r2SCAN+rVV10 gives the (100) surface of FeTaTe3 (P21/m) (ending in Te over Te and Te) a surface formation energy of 0.17 J/m2.
a learned potential gives a-Si-La-Sc-O-N (cation ratio Si:La:Sc = 40:33:27, N/(N+O) = 0.22) a mass per unit volume of 4.423 g/cm^3, a number density of atoms of 72.456 atoms/nm³ and an average cation coordination of 5.578.
r2SCAN+U gives KNaUF6 (P-3) a number of electrons in occupied 3p states per K atom of 6.0, a mean energy of the filled potassium 3p states measured from the valence band edge of -12.04 eV, a number of electrons in occupied 6d states per U atom of 1.1, a mean energy of the filled uranium 6d states measured from the valence band edge of -5.46 eV, a number of electrons in occupied 5f states per U atom of 2.5 and a mean energy of the filled uranium 5f states measured from the valence band edge of -0.97 eV.
r²SCAN gives CoRh4 (R-3m, #166) a relative change in magnetic moment per unit volumetric strain, (dM/M)/(dV/V) of 1.44 and a K of 257 GPa.